Simulation summary

amorphous Co81P19 by r2SCAN (remark: a learned potential made the glass; some cells are partly ordered; this method failed its lab check) => lattice thermal conductivity at 300 K 0.86 W m-1 K-1